Calculated properties

r2SCAN+rVV10 gives Ga2PdS4 (C2/m) (in the unit cell of FeGa2S4) a density of states within about 0.2 eV of the Fermi energy of 0.568 states/eV per atom.

r2SCAN+rVV10 with HSE06 band edges gives NaBiO3 (0001) grown on Ge (100) an E_v(film) - E_v(substrate) of -3.34 eV and an E_c(film) - E_c(substrate) of -1.37 eV.

r2SCAN+U gives a (01-12)-oriented surface of CoO2Pt (R-3m) (terminated by O over CoPt) a surface energy γ of 1.6 J m⁻².

r2SCAN+U predicts that AlTiW2O8 (P-1) has a C45 of 8.7 GPa, a C46 of -30.7 GPa and a C56 of -7.3 GPa.

r2SCAN meta-GGA predicts that CuPPtSe2 (Cmc21) has a density of 8.03 g/cm3, an energy above the convex hull of competing phases of 20 meV atom⁻¹, a cohesive energy per atom of 4.04 eV atom⁻¹ and a D(E_F) of 0.08 per eV per atom.

r2SCAN+rVV10 gives K3OCl (Pnma) a G-modulus of 10.0 GPa, a Young's modulus of elasticity of 26.4 GPa, a Poisson's ratio of 0.32, a density of 2.14 g/cm3, a bulk modulus −V(∂P/∂V) of 24.7 GPa and a universal anisotropic index of 0.42.

r2SCAN meta-GGA gives CaCoC (P-1) a ρλ figure of merit along the worst transport axis of 75.0 ×10⁻¹⁶ Ω m² and a charge-current spin polarization P_j of 27 %.

r2SCAN meta-GGA predicts that Rb (Im-3m) (remark: At 298 K the displacement of Rb is too large for harmonic theory to hold) has a mean force-constant self-term for Rb of 5 N/m.

r2SCAN meta-GGA gives ZnHg3Te4 (P-43m) a lowest zone-center optical phonon frequency (negative if imaginary) of 16.57 cm^-1.

r2SCAN meta-GGA predicts that ordered Sr0.25Ca0.75Po (Pm-3m) ((110) in-plane biaxial strain of +0.5%) has an electron effective mass m* of 0.36 m_e.

r2SCAN meta-GGA gives IrO6PtSr (P312) a size of the O NMR quadrupolar coupling C_Q of 5.07 MHz and a highest-frequency O NQR line of 1.36 MHz.

r2SCAN+rVV10 gives K2O8RbTbV2 (P-3m1) a ΔE_f of -2.8 eV atom⁻¹.

r2SCAN meta-GGA predicts that InPt2Sr6 (Immm) has a density of states at the Fermi level with spin-orbit coupling of 0.61 per eV per atom.

r2SCAN with HSE06 band edges gives substitutional Al on the Zn site in As2LaO2YZn2 (P4mm) a (+1/0) thermodynamic transition level above the valence band edge of 1.57 eV and a donor ionization energy (+1/0) of 0.01 eV.

r2SCAN with HSE06 band edges gives an Y interstitial in CuO6Y3 (P-1) (in equilibrium with the host's decomposition products) (remark: further charges may be stable) a formation energy (charge +2, Fermi level at VBM) of 0.06 eV and a formation energy (charge +1, Fermi level at VBM) of 2.19 eV.

r2SCAN meta-GGA gives Ga6Sc5Zr5 (Amm2) a G-modulus of 68 GPa and a Young's modulus of elasticity of 166 GPa.